MgMnSe2 in P-4m2; GGA-PBE; net magnetic moment: 0.00 μB per formula unit